Calculated properties

Formula & Space group & Theory & Elastic constant (C24) [GPa] & Elastic constant (C25) [GPa] & Elastic constant (C26) [GPa] & Elastic constant (C34) [GPa] & Elastic constant (C35) [GPa] & Elastic constant (C36) [GPa] \\
\hline
C$_{16}$H$_{12}$CoN$_{8}$ & #2 & r2SCAN+rVV10 & 17.3 & 8.6 & 19.3 & 9.8 & 8.5 & 8.7 \\